Simulation summary

Q: What does r2SCAN+rVV10 give for cubic PtSn₂(110) deposited on orthorhombic BaSiN₂(010)?
A: The shortest distance across is 3.37 Å and the interface dipole is 2.54 eV.

Q: What does r²SCAN give for YBe2B13 (C2/m)?
A: The shear modulus is 177 GPa and the Young's modulus is 406 GPa.

Task: estimate the PET-OMat-S (machine-learned potential) result for the (001) surface of Pd5Ag2 (C2/c) (10.7 Å film).
Answer: surface energy 1.41 J/m²

Task: estimate the r2SCAN+rVV10 result for monoclinic ZrCu₂Ba₂Se₅ (C2/m, no. 12).
Answer: rms displacement along one axis at 0 K (Ba) 0.041 Å, rms displacement along one axis at 0 K (Cu) 0.052 Å, rms displacement along one axis at 0 K (Zr) 0.043 Å and rms displacement along one axis at 0 K (Se) 0.043 Å

Q: What does GGA-PBEsol give for tetragonal InNi₆V (P4/mmm, no. 123)?
A: The lowest optical phonon at the zone centre (negative if imaginary) is 119.0 cm⁻¹.

Q: What does GGA-PBEsol give for the (010) surface of Nb4Ni (Fmmm) (4.3 Å film)?
A: The surface energy is 2.37 J/m².

Task: estimate the r²SCAN result for orthorhombic Cr₂LaC₂ (Fddd, no. 70).
Answer: largest spin moment within a sphere 1.64 μB and best other order less best altermagnet -152 meV per magnetic atom

Q: What does DD-RSH-CAM give for monoclinic C₅H₅Cl₃Ti (P2₁/m, no. 11) (at 1 GPa)?
A: The calculated smallest direct gap is 5.456 eV.